Computed values

1. tetragonal LaVO4 (I41/amd), holes: HSE06 + spin-orbit coupling thermopower at 600 K for a doping level of 1e+18 cm⁻³ 824 μV/K, thermopower at 600 K for a doping level of 1e+19 cm⁻³ 626 μV/K, thermopower at 600 K for a doping level of 1e+20 cm⁻³ 428 μV/K, thermopower at 600 K for a doping level of 1e+21 cm⁻³ 233 μV/K
2. IrAsSe (#29), free holes: HSE06 + spin-orbit coupling thermopower at 600 K for a doping level of 1e+18 cm⁻³ 692 μV/K, thermopower at 600 K for a doping level of 1e+19 cm⁻³ 494 μV/K, thermopower at 600 K for a doping level of 1e+20 cm⁻³ 299 μV/K, thermopower at 600 K for a doping level of 1e+21 cm⁻³ 124 μV/K
3. CsNdTe2 (#166), free holes: r²SCAN + spin-orbit coupling thermopower at 600 K for a doping level of 1e+18 cm⁻³ 514 μV/K, thermopower at 600 K for a doping level of 1e+19 cm⁻³ 320 μV/K, thermopower at 600 K for a doping level of 1e+20 cm⁻³ 150 μV/K, thermopower at 600 K for a doping level of 1e+21 cm⁻³ 56 μV/K